Calculated properties

1. Th2Cr2C3 (space group C2/m): DFT-r2SCAN mean Bader charge (Th) 1.69 e, mean Bader charge (Cr) 0.99 e, mean Bader charge (C) -1.79 e
2. Hf2Ta3Ge4 (space group P21/c): DFT-r2SCAN mean Bader charge (Hf) 1.45 e, mean Bader charge (Ta) 0.81 e, mean Bader charge (Ge) -1.33 e
3. La7NiPt4 (space group Cm): DFT-r2SCAN mean Bader charge (La) 1.32 e, mean Bader charge (Ni) -1.57 e, mean Bader charge (Pt) -1.92 e
4. Ba8PtAs2 (space group C2/m): DFT-r2SCAN mean Bader charge (Ba) 0.74 e, mean Bader charge (Pt) -1.95 e, mean Bader charge (As) -1.98 e
5. CrPdPt3 (space group C2/m): DFT-r2SCAN mean Bader charge (Cr) 1.06 e, mean Bader charge (Pd) 0.05 e, mean Bader charge (Pt) -0.37 e
6. Pa2NiBi4 (space group P-4m2): r2SCAN+rVV10 mean Bader charge (Pa) 1.54 e, mean Bader charge (Ni) -0.58 e, mean Bader charge (Bi) -0.63 e
7. Au3SnSb3 (space group P-1): r2SCAN+rVV10 mean Bader charge (Au) -0.64 e, mean Bader charge (Sn) 0.71 e, mean Bader charge (Sb) 0.40 e
8. Y4Co3Cu (space group Pmm2): DFT-r2SCAN mean Bader charge (Y) 1.48 e, mean Bader charge (Co) -1.48 e, mean Bader charge (Cu) -1.47 e
9. Ca2AgAl (space group P4/mmm): DFT-r2SCAN mean Bader charge (Ca) 1.30 e, mean Bader charge (Ag) -1.27 e, mean Bader charge (Al) -1.34 e
10. Fe6IrSi (space group P4/mmm): DFT-r2SCAN mean Bader charge (Fe) 0.25 e, mean Bader charge (Ir) -1.17 e, mean Bader charge (Si) -0.31 e
11. KTlTcBr6 (space group P-31c): r2SCAN+rVV10 mean Bader charge (K) 0.85 e, mean Bader charge (Tl) 0.73 e, mean Bader charge (Tc) 1.44 e, mean Bader charge (Br) -0.50 e
12. cesium hexafluoroarsenate (space group R-3): DFT-r2SCAN mean Bader charge (Cs) 0.97 e, mean Bader charge (As) 3.27 e, mean Bader charge (F) -0.71 e